r2SCAN predicts that orthorhombic Al2 Ti1 [Cmmm] has an electric field gradient (EFG) Vzz at titanium nuclei of 1.86 ×10²¹ V/m², an electric field gradient asymmetry η at the titanium nucleus of 0.84, a size of the Ti NMR quadrupolar coupling CQ of 11.1 MHz and a frequency of the uppermost Ti NQR line of 2.20 MHz.

r2SCAN predicts that tetragonal Cs3 Ga4 In5 [I-4m2] has an electric field gradient (EFG) Vzz at gallium nuclei of 8.68 ×10²¹ V/m², an electric field gradient asymmetry η at the gallium nucleus of 0.91, a size of the Ga NMR quadrupolar coupling CQ of 35.9 MHz and a frequency of the uppermost Ga NQR line of 20.3 MHz.

r2SCAN gives FeGa2Se2S2 [C2] an electric field gradient (EFG) Vzz at iron nuclei of 13.1 ×10²¹ V/m², an electric field gradient asymmetry η at the iron nucleus of 0.78, an electric field gradient (EFG) Vzz at selenium nuclei of -20.7 ×10²¹ V/m², an electric field gradient asymmetry η at the selenium nucleus of 0.63, an electric field gradient (EFG) Vzz at sulfur nuclei of -9.69 ×10²¹ V/m² and an electric field gradient asymmetry η at the sulfur nucleus of 0.65.

r2SCAN predicts that trigonal Cu2 Ga2 Sc1 Y1 [P-3m1] has an electric field gradient (EFG) Vzz at copper nuclei of 4.25 ×10²¹ V/m², an electric field gradient asymmetry η at the copper nucleus of 0.00, a size of the Cu NMR quadrupolar coupling CQ of 22.6 MHz, a frequency of the uppermost Cu NQR line of 11.3 MHz, an electric field gradient (EFG) Vzz at gallium nuclei of 9.27 ×10²¹ V/m² and an electric field gradient asymmetry η at the gallium nucleus of 0.00.

r²SCAN+rVV10 gives ZrGeSe3S [Cmc21] an electric field gradient (EFG) Vzz at zirconium nuclei of -2.50 ×10²¹ V/m², an electric field gradient asymmetry η at the zirconium nucleus of 0.48, a size of the Zr NMR quadrupolar coupling CQ of 10.7 MHz, a frequency of the uppermost Zr NQR line of 3.07 MHz, an electric field gradient (EFG) Vzz at germanium nuclei of -13.4 ×10²¹ V/m² and an electric field gradient asymmetry η at the germanium nucleus of 0.05.

r²SCAN+U+rVV10 predicts that monoclinic Cd2 Cl9 Fe1 Rb3 [C2/m] has an electric field gradient (EFG) Vzz at cadmium nuclei of -1.11 ×10²¹ V/m², an electric field gradient asymmetry η at the cadmium nucleus of 0.20, an electric field gradient (EFG) Vzz at iron nuclei of 20.1 ×10²¹ V/m² and an electric field gradient asymmetry η at the iron nucleus of 0.10.

r2SCAN predicts that rhombohedral Bi1 Eu3 Hf4 O14 [R-3m] has an electric field gradient (EFG) Vzz at bismuth nuclei of -27.7 ×10²¹ V/m², an electric field gradient asymmetry η at the bismuth nucleus of 0.00, a size of the Bi NMR quadrupolar coupling CQ of 282 MHz and a frequency of the uppermost Bi NQR line of 47.1 MHz.

r2SCAN predicts that monoclinic Yb(CH3ON)2(HCO2)3 [C2] has an electric field gradient (EFG) Vzz at nitrogen nuclei of -5.30 ×10²¹ V/m², an electric field gradient asymmetry η at the nitrogen nucleus of 0.25, a size of the N NMR quadrupolar coupling CQ of 2.62 MHz and a frequency of the uppermost N NQR line of 2.13 MHz.

r2SCAN predicts that tetragonal Ag1 Ca3 Zn2 [P4/mmm] has an electric field gradient (EFG) Vzz at silver nuclei of -2.45 ×10²¹ V/m², an electric field gradient asymmetry η at the silver nucleus of 0.00, an electric field gradient (EFG) Vzz at zinc nuclei of 0.11 ×10²¹ V/m², an electric field gradient asymmetry η at the zinc nucleus of 0.00, a size of the Zn NMR quadrupolar coupling CQ of 0.329 MHz and a frequency of the uppermost Zn NQR line of 0.099 MHz.

r2SCAN predicts that rhombohedral Cu1 S2 Sc1 [R3m] has an electric field gradient (EFG) Vzz at copper nuclei of -0.71 ×10²¹ V/m², an electric field gradient asymmetry η at the copper nucleus of 0.00, a size of the Cu NMR quadrupolar coupling CQ of 3.77 MHz, a frequency of the uppermost Cu NQR line of 1.88 MHz, an electric field gradient (EFG) Vzz at scandium nuclei of -0.80 ×10²¹ V/m² and an electric field gradient asymmetry η at the scandium nucleus of 0.00.

r²SCAN+rVV10 gives triclinic Br10 C12 O1 [P-1] an electric field gradient (EFG) Vzz at oxygen nuclei of 18.9 ×10²¹ V/m², an electric field gradient asymmetry η at the oxygen nucleus of 0.73, a size of the O NMR quadrupolar coupling CQ of 11.7 MHz and a frequency of the uppermost O NQR line of 3.25 MHz.

r2SCAN predicts that orthorhombic Rh2 Sc3 Si2 [Pbcm] has an electric field gradient (EFG) Vzz at rhodium nuclei of 13.1 ×10²¹ V/m² and an electric field gradient asymmetry η at the rhodium nucleus of 0.39.